Simulation summary

With DFT (r2SCAN), we obtain for Mn8Si2B3 (Pmmn) an elastic stiffness constant C44 of 120 GPa, an elastic stiffness constant C55 of 141 GPa and an elastic stiffness constant C66 of 147 GPa. With r2SCAN+U, we obtain for CoV2O6 (P21/c) an elastic stiffness constant C46 of -2.5 GPa. Calculations on SrCuAuGe₂ (I4̄m2) with DFT (r2SCAN) yield an elastic stiffness constant C11 of 144 GPa, an elastic stiffness constant C13 of 58.6 GPa, an elastic stiffness constant C33 of 138 GPa and an elastic stiffness constant C66 of 24.7 GPa. With DFT (r2SCAN), we obtain for CsC₄O₃N₂H₄I (P1̄) an elastic stiffness constant C11 of 15.6 GPa, an elastic stiffness constant C12 of 7.0 GPa, an elastic stiffness constant C13 of 5.5 GPa, an elastic stiffness constant C22 of 24.2 GPa, an elastic stiffness constant C23 of 11.3 GPa and an elastic stiffness constant C33 of 30.7 GPa. With DFT (r2SCAN), we obtain for BiTaO4 (P-1) an elastic stiffness constant C11 of 205 GPa, an elastic stiffness constant C12 of 52.7 GPa, an elastic stiffness constant C13 of 75.6 GPa, an elastic stiffness constant C22 of 176 GPa, an elastic stiffness constant C23 of 59.0 GPa and an elastic stiffness constant C33 of 171 GPa. With r2SCAN+rVV10 and r2SCAN, we obtain for zinc-blende MgSe (F-43m) an elastic stiffness constant C11 of 63.6 GPa, an elastic stiffness constant C12 of 44.6 GPa and an elastic stiffness constant C44 of 25.7 GPa. Calculations on Ag₄Al₇ (C2/m) with DFT (r2SCAN) yield an elastic stiffness constant C11 of 159 GPa, an elastic stiffness constant C12 of 65.7 GPa, an elastic stiffness constant C13 of 79.1 GPa, an elastic stiffness constant C22 of 155 GPa, an elastic stiffness constant C23 of 72.8 GPa and an elastic stiffness constant C33 of 151 GPa. Calculations on La₄Ir₃Ge (Pmm2) with DFT (r2SCAN) yield an elastic stiffness constant C11 of 111 GPa, an elastic stiffness constant C12 of 66.1 GPa, an elastic stiffness constant C13 of 78.8 GPa, an elastic stiffness constant C22 of 116 GPa, an elastic stiffness constant C23 of 78.7 GPa and an elastic stiffness constant C33 of 103 GPa. With DFT (r2SCAN), we obtain for arsenopyrite FeAsS an elastic stiffness constant C46 of -23.6 GPa. Calculations on Sc2PdZn6 (C2/m) with DFT (r2SCAN) yield an elastic stiffness constant C46 of 22.3 GPa. Calculations on ZrSnSe₃ (Pnma) with r2SCAN+rVV10 yield an elastic stiffness constant C11 of 36.9 GPa, an elastic stiffness constant C12 of 19.9 GPa, an elastic stiffness constant C13 of 19.2 GPa, an elastic stiffness constant C22 of 92.3 GPa, an elastic stiffness constant C23 of 13.6 GPa and an elastic stiffness constant C33 of 36.4 GPa. With DFT (r2SCAN), we obtain for Mg₂V₂O₇ (C2/m) an elastic stiffness constant C46 of 2.1 GPa. Calculations on Pb₂TeO₅ (C2/c) with DFT (r2SCAN) yield an elastic stiffness constant C44 of 27.9 GPa, an elastic stiffness constant C55 of 52.5 GPa, an elastic stiffness constant C66 of 29.3 GPa, an elastic stiffness constant C15 of -8.7 GPa, an elastic stiffness constant C25 of 14.4 GPa and an elastic stiffness constant C35 of -9.9 GPa. With DFT (r2SCAN), we obtain for TaMo₅ (C2/m) an elastic stiffness constant C44 of 99.2 GPa, an elastic stiffness constant C55 of 120 GPa, an elastic stiffness constant C66 of 99.5 GPa, an elastic stiffness constant C15 of 25.9 GPa, an elastic stiffness constant C25 of -1.2 GPa and an elastic stiffness constant C35 of -25.1 GPa. Calculations on Ti₃Pd₄P₄ (Pm) with DFT (r2SCAN) yield an elastic stiffness constant C11 of 193 GPa, an elastic stiffness constant C12 of 116 GPa, an elastic stiffness constant C13 of 111 GPa, an elastic stiffness constant C22 of 229 GPa, an elastic stiffness constant C23 of 133 GPa and an elastic stiffness constant C33 of 293 GPa. Calculations on LaCuMgTe₃ (P2₁/m) with r2SCAN+rVV10 yield an elastic stiffness constant C46 of -1.2 GPa.